Calculated properties

* LaNiPdGa (space group P-6m2): r2SCAN meta-GGA real part of the relative permittivity at 633 nm 0.43, imaginary part of the dielectric constant at a wavelength of 633 nm 17